DFT results

formula & space group & system & method & remark & result \\
\hline
Tl2Cr2US6 & C2/m & - & r²SCAN & - & electron effective mass along a 0.82 m_0; electron effective mass along the b axis 0.96 m_0 \\
MgGa5 & C2/m & (110) slab, film 14.7 angstroms in thickness & r²SCAN & - & electron work function 4.30 eV \\
BPSe4 & I-4 & electrons & r2SCAN + SOC & - & S at carrier concentration 1e+18 cm⁻³ and T = 300 K -506 μV/K; S at carrier concentration 1e+19 cm⁻³ and T = 300 K -309 μV/K; S at carrier concentration 1e+20 cm⁻³ and T = 300 K -130 μV/K; S at carrier concentration 1e+21 cm⁻³ and T = 300 K -28 μV/K \\
Na3Ca2PaTe6 & C2/m & - & r2SCAN+rVV10 shifted to the HSE06 gap & - & calculated absorption onset relative to the band gap 0.22 eV; threshold energy for direct absorption of 10 per micrometer 2.69 eV; direct absorption coefficient at 589 nm 0.00 per μm; photovoltaic efficiency limit of a 0.5 μm film from direct optical transitions 12.6 % \\
Ru3RhGa4 & Pmmm & - & r²SCAN & - & absorptive part of the interband relative permittivity at 0.5 eV 74; absorptive part of the interband relative permittivity at 0.75 eV 22; absorptive part of the interband relative permittivity at 1 eV 11; absorptive part of the interband relative permittivity at 1.25 eV 7.3; absorptive part of the interband relative permittivity at 1.5 eV 5.5; absorptive part of the interband relative permittivity at 2 eV 8.5 \\
C4H6S4 & P21/c & - & r2SCAN + SOC & - & energy separation of the spin-split valence bands 0.00 meV; α (VB spin splitting) 0.00 eV Å; energy separation of the spin-split conduction bands 0.00 meV; spin-splitting strength α in the conduction band 0.00 eV Å \\
Li12Mg5Al12 & I-43m & - & r²SCAN & - & calculated energy gap 0.00 eV \\
EuBr2·6H2O & P321 & - & r2SCAN+rVV10 & - & magnetic moment per atom 0.33 μB/atom \\
Ba3Sc2Bi4 & C2/m & +0.75% equibiaxial strain in (100) & r²SCAN & - & mean atomic volume 40.1 Å^3/atom \\
AgAlTe2 & Pmn21 & - & r2SCAN+rVV10 & - & average on-site force constant of Ag 56 N/m; average on-site force constant of Al 125 N/m; average on-site force constant of Te 116 N/m \\
ordered NbNiSi0.25Ge0.75 & I4mm & under uniaxial strain of +1.5% in the [110] direction & r²SCAN & - & near-Fermi-level density of states (DOS, window half-width ≈ 0.4 eV) 0.700 states/eV per atom; strain energy per atom 1.863 meV per atom; axial stress under uniaxial loading (tensile positive) 2.673 GPa \\
ScSe2 & C2/m & - & r2SCAN + SOC & The undoped crystal's own electrons and holes change the coefficient by 10 μV/K or more up to 10¹⁹ per cm³ at 600 K and up to 10¹⁹ at 900 K, and the second set's often at heavier doping and lower temperature too. Those values hang on the gap, and on giving electrons and holes the same relaxation time. r2SCAN usually makes a gap too narrow. HSE06 gives these bands a gap of 0.87 eV & intrinsic Seebeck coefficient along the least conductive principal axis at 300 K -410 μV/K; intrinsic Seebeck coefficient along the least conductive principal axis at 600 K -255 μV/K; intrinsic Seebeck coefficient along the least conductive principal axis at 900 K -187 μV/K \\
BiTa(P2O7)2 & P21/c & - & HSE & - & calculated Eg (direct) 4.67 eV; calculated band gap with SOC 4.52 eV; calculated lowest direct energy gap with spin–orbit effects 4.59 eV \\
MnCuCo4Sn2 & P4/mmm & - & HSE & doubtful: the cell isn't fully relaxed & mean atomic volume 14.8 Å^3/atom \\
cubic perovskite SrGeO3 & - & (211) slab & r²SCAN & - & surface formation energy 1.00 J/m2 \\
Nb7W & I4/mmm & - & r²SCAN & - & hyperbolic bandwidth 0.00 eV; average interband dielectric loss factor ε″ over the 800–2500 nm band 15 \\